formula & symmetry & method & remark & result \\
\hline
hexagonal lanthanum(III) bromide & - & DFT-PBEsol & - & unit cell volume (Z = 2) 242.0 Å³ \\
Ge$_2$Si & P$\bar{3}$m1 & DFT (LDA) & - & unit cell volume (6 atoms) 125.9 Å³; volume per atom 20.99 Å³ \\
GaN (gallium(III) nitride) & - & DFT-HSE06 & - & unit cell volume 45.64 Å³; number of atoms in the cell 4 \\
BaNd$_2$O$_4$ & Cmcm & DFT-PBEsol & - & unit cell volume 463.4 Å³; number of formula units Z 4; volume per atom 16.55 Å³ \\
Co$_{12}$NiPd$_3$ & P$\bar{6}$m2 & DFT-PBEsol & - & unit cell volume (16 atoms) 181.0 Å³ \\
zinc-blende LiF & F-43m & SCAN+rVV10 & - & unit cell volume (8 atoms) 77.05 Å³ \\
BaSrBi$_{10}$ & C2/m & DFT-PBEsol & - & unit cell volume 785.9 Å³; number of atoms in the cell 24 \\
MoPd5 & P-62m & DFT-r2SCAN & - & unit cell volume 89.03 Å³; number of formula units Z 1 \\
Rb$_7$Fe$_2$F$_{11}$ & C2/m & r²SCAN+U & - & unit cell volume 1516 Å³; number of atoms in the cell 80 \\
LaGa$_2$Si$_2$ & P$\bar{3}$m1 & DFT-PBEsol & doubtful: two programs disagree under PBEsol & unit cell volume (5 atoms) 107.3 Å³ \\
Na$_2$TaNbO$_6$ & C2 & DFT-PBEsol & - & unit cell volume 270.4 Å³; number of formula units Z 2 \\
Pb$_6$HgSTe$_6$ & R3m & PET-OMAD-S (machine-learned potential) & - & unit cell volume (hexagonal axes, 42 atoms) 1316 Å³; volume per atom 31.34 Å³ \\